Computed values

Task: estimate the r2SCAN+SOC result for conduction electrons in monoclinic Sr$_{2}$GaGeP [P2$_{1}$/m] (remark: The undoped crystal's own electrons and holes change the coefficient by 10 μV/K or more up to 10¹⁹ per cm³ at 300 K, up to 10²⁰ at 600 K and up to 10²⁰ at 900 K, and the second set's often at heavier doping and lower temperature too. Those values, of which some even have their sign reversed, hang on the gap, and on giving electrons and holes the same relaxation time. r2SCAN usually makes a gap too narrow. HSE06 gives these bands a gap of 0.39 eV).
Answer: absolute Seebeck coefficient S(T = 300 K) at doping level N = 1e+18 cm⁻³ -45 μV K⁻¹, absolute Seebeck coefficient S(T = 300 K) at doping level N = 1e+19 cm⁻³ -324 μV K⁻¹, absolute Seebeck coefficient S(T = 300 K) at doping level N = 1e+20 cm⁻³ -170 μV K⁻¹ and absolute Seebeck coefficient S(T = 300 K) at doping level N = 1e+21 cm⁻³ -43 μV K⁻¹

Q: What does HSE06+SOC give for conduction electrons in tetragonal Ca$_{4}$GeS$_{5}$ [I4]?
A: The absolute Seebeck coefficient S(T = 300 K) at doping level N = 1e+18 cm⁻³ is -493 μV K⁻¹, the absolute Seebeck coefficient S(T = 300 K) at doping level N = 1e+19 cm⁻³ is -300 μV K⁻¹, the absolute Seebeck coefficient S(T = 300 K) at doping level N = 1e+20 cm⁻³ is -131 μV K⁻¹ and the absolute Seebeck coefficient S(T = 300 K) at doping level N = 1e+21 cm⁻³ is -44 μV K⁻¹.

Q: What does r2SCAN+SOC give for conduction electrons in rhombohedral Lu$_{3}$AlO$_{6}$ [R$\bar{3}$]?
A: The absolute Seebeck coefficient S(T = 300 K) at doping level N = 1e+18 cm⁻³ is -380 μV K⁻¹, the absolute Seebeck coefficient S(T = 300 K) at doping level N = 1e+19 cm⁻³ is -192 μV K⁻¹ and the absolute Seebeck coefficient S(T = 300 K) at doping level N = 1e+20 cm⁻³ is -54 μV K⁻¹.

Task: estimate the r2SCAN+SOC result for holes in In2Ga3As3S3 [Pmm2].
Answer: absolute Seebeck coefficient S(T = 300 K) at doping level N = 1e+18 cm⁻³ 563 μV K⁻¹, absolute Seebeck coefficient S(T = 300 K) at doping level N = 1e+19 cm⁻³ 367 μV K⁻¹, absolute Seebeck coefficient S(T = 300 K) at doping level N = 1e+20 cm⁻³ 191 μV K⁻¹ and absolute Seebeck coefficient S(T = 300 K) at doping level N = 1e+21 cm⁻³ 52 μV K⁻¹

Q: What does HSE06+SOC give for electrons in Mg3Sn(CO3)4 [R32]?
A: The absolute Seebeck coefficient S(T = 300 K) at doping level N = 1e+18 cm⁻³ is -606 μV K⁻¹, the absolute Seebeck coefficient S(T = 300 K) at doping level N = 1e+19 cm⁻³ is -408 μV K⁻¹, the absolute Seebeck coefficient S(T = 300 K) at doping level N = 1e+20 cm⁻³ is -218 μV K⁻¹ and the absolute Seebeck coefficient S(T = 300 K) at doping level N = 1e+21 cm⁻³ is -74 μV K⁻¹.

Q: What does r2SCAN+SOC give for valence-band holes in tetragonal Zr$_{3}$Ni$_{4}$Sb$_{2}$As$_{2}$ [I$\bar{4}$2m] (remark: The undoped crystal's own electrons and holes change the coefficient by 10 μV/K or more up to 10¹⁸ per cm³ at 600 K and up to 10²⁰ at 900 K, and the second set's often at heavier doping and lower temperature too. Those values, of which some even have their sign reversed, hang on the gap, and on giving electrons and holes the same relaxation time. r2SCAN usually makes a gap too narrow. HSE06 gives these bands a gap of 0.75 eV)?
A: The absolute Seebeck coefficient S(T = 300 K) at doping level N = 1e+18 cm⁻³ is 604 μV K⁻¹, the absolute Seebeck coefficient S(T = 300 K) at doping level N = 1e+19 cm⁻³ is 407 μV K⁻¹, the absolute Seebeck coefficient S(T = 300 K) at doping level N = 1e+20 cm⁻³ is 217 μV K⁻¹ and the absolute Seebeck coefficient S(T = 300 K) at doping level N = 1e+21 cm⁻³ is 73 μV K⁻¹.

Task: estimate the r2SCAN+SOC result for valence-band holes in trigonal Sr$_{5}$Nb$_{4}$O$_{15}$ [P$\bar{3}$m1].
Answer: absolute Seebeck coefficient S(T = 300 K) at doping level N = 1e+18 cm⁻³ 653 μV K⁻¹, absolute Seebeck coefficient S(T = 300 K) at doping level N = 1e+19 cm⁻³ 457 μV K⁻¹, absolute Seebeck coefficient S(T = 300 K) at doping level N = 1e+20 cm⁻³ 277 μV K⁻¹ and absolute Seebeck coefficient S(T = 300 K) at doping level N = 1e+21 cm⁻³ 151 μV K⁻¹

Task: estimate the r2SCAN+SOC result for conduction electrons in orthorhombic Zn$_{2}$TaN$_{3}$ [Cmc2$_{1}$].
Answer: absolute Seebeck coefficient S(T = 300 K) at doping level N = 1e+18 cm⁻³ -476 μV K⁻¹, absolute Seebeck coefficient S(T = 300 K) at doping level N = 1e+19 cm⁻³ -281 μV K⁻¹, absolute Seebeck coefficient S(T = 300 K) at doping level N = 1e+20 cm⁻³ -113 μV K⁻¹ and absolute Seebeck coefficient S(T = 300 K) at doping level N = 1e+21 cm⁻³ -49 μV K⁻¹

Task: estimate the HSE06+SOC result for electrons in SrGaAsO [P63mc].
Answer: absolute Seebeck coefficient S(T = 300 K) at doping level N = 1e+18 cm⁻³ -318 μV K⁻¹, absolute Seebeck coefficient S(T = 300 K) at doping level N = 1e+19 cm⁻³ -164 μV K⁻¹ and absolute Seebeck coefficient S(T = 300 K) at doping level N = 1e+20 cm⁻³ -52 μV K⁻¹

Q: What does HSE06+SOC give for holes in CaTiTeO6 [P-31c] (remark: The holes are so heavy that they may hop rather than move in bands, which the calculation assumes)?
A: The absolute Seebeck coefficient S(T = 300 K) at doping level N = 1e+18 cm⁻³ is 810 μV K⁻¹, the absolute Seebeck coefficient S(T = 300 K) at doping level N = 1e+19 cm⁻³ is 612 μV K⁻¹, the absolute Seebeck coefficient S(T = 300 K) at doping level N = 1e+20 cm⁻³ is 414 μV K⁻¹ and the absolute Seebeck coefficient S(T = 300 K) at doping level N = 1e+21 cm⁻³ is 216 μV K⁻¹.

Q: What does r2SCAN+SOC give for valence-band holes in tetragonal AgCd$_{2}$AlO$_{4}$ [I$\bar{4}$2m] (remark: The undoped crystal's own electrons and holes change the coefficient by 10 μV/K or more up to 10¹⁸ per cm³ at 300 K, up to 10²⁰ at 600 K and up to 10²⁰ at 900 K, and the second set's often at heavier doping and lower temperature too. Those values, of which some even have their sign reversed, hang on the gap, and on giving electrons and holes the same relaxation time. r2SCAN usually makes a gap too narrow. HSE06 gives these bands a gap of 1.34 eV)?
A: The absolute Seebeck coefficient S(T = 300 K) at doping level N = 1e+18 cm⁻³ is 250 μV K⁻¹, the absolute Seebeck coefficient S(T = 300 K) at doping level N = 1e+19 cm⁻³ is 529 μV K⁻¹, the absolute Seebeck coefficient S(T = 300 K) at doping level N = 1e+20 cm⁻³ is 342 μV K⁻¹ and the absolute Seebeck coefficient S(T = 300 K) at doping level N = 1e+21 cm⁻³ is 153 μV K⁻¹.

Q: What does r2SCAN+SOC give for conduction electrons in orthorhombic KNaS [Pnma]?
A: The absolute Seebeck coefficient S(T = 300 K) at doping level N = 1e+18 cm⁻³ is -345 μV K⁻¹, the absolute Seebeck coefficient S(T = 300 K) at doping level N = 1e+19 cm⁻³ is -161 μV K⁻¹ and the absolute Seebeck coefficient S(T = 300 K) at doping level N = 1e+20 cm⁻³ is -45 μV K⁻¹.

Q: What does HSE06+SOC give for conduction electrons in β-trilithium tantalate?
A: The absolute Seebeck coefficient S(T = 300 K) at doping level N = 1e+18 cm⁻³ is -611 μV K⁻¹, the absolute Seebeck coefficient S(T = 300 K) at doping level N = 1e+19 cm⁻³ is -414 μV K⁻¹, the absolute Seebeck coefficient S(T = 300 K) at doping level N = 1e+20 cm⁻³ is -236 μV K⁻¹ and the absolute Seebeck coefficient S(T = 300 K) at doping level N = 1e+21 cm⁻³ is -114 μV K⁻¹.

Q: What does r2SCAN+SOC give for holes in CuPtAsS2 [Cmc21] (remark: The undoped crystal's own electrons and holes change the coefficient by 10 μV/K or more up to 10²⁰ per cm³ at 300 K, up to 10²⁰ at 600 K and up to 10²¹ at 900 K, and the second set's often at heavier doping and lower temperature too. Those values, of which some even have their sign reversed, hang on the overlap, and on giving electrons and holes the same relaxation time. r2SCAN can close a real gap. HSE06 gives these bands a gap of 0.43 eV)?
A: The absolute Seebeck coefficient S(T = 300 K) at doping level N = 1e+18 cm⁻³ is -28 μV K⁻¹, the absolute Seebeck coefficient S(T = 300 K) at doping level N = 1e+19 cm⁻³ is -21 μV K⁻¹, the absolute Seebeck coefficient S(T = 300 K) at doping level N = 1e+20 cm⁻³ is 40 μV K⁻¹ and the absolute Seebeck coefficient S(T = 300 K) at doping level N = 1e+21 cm⁻³ is 34 μV K⁻¹.

Task: estimate the HSE06+SOC result for valence-band holes in triclinic ordered Hf$_{0.5}$Ti$_{0.5}$O$_{2}$ [P$\bar{1}$].
Answer: absolute Seebeck coefficient S(T = 300 K) at doping level N = 1e+18 cm⁻³ 656 μV K⁻¹, absolute Seebeck coefficient S(T = 300 K) at doping level N = 1e+19 cm⁻³ 458 μV K⁻¹, absolute Seebeck coefficient S(T = 300 K) at doping level N = 1e+20 cm⁻³ 269 μV K⁻¹ and absolute Seebeck coefficient S(T = 300 K) at doping level N = 1e+21 cm⁻³ 125 μV K⁻¹

Task: estimate the r2SCAN+SOC result for valence-band holes in monoclinic SrB$_{2}$S$_{4}$ [P2$_{1}$/c].
Answer: absolute Seebeck coefficient S(T = 300 K) at doping level N = 1e+18 cm⁻³ 638 μV K⁻¹, absolute Seebeck coefficient S(T = 300 K) at doping level N = 1e+19 cm⁻³ 441 μV K⁻¹, absolute Seebeck coefficient S(T = 300 K) at doping level N = 1e+20 cm⁻³ 252 μV K⁻¹ and absolute Seebeck coefficient S(T = 300 K) at doping level N = 1e+21 cm⁻³ 75 μV K⁻¹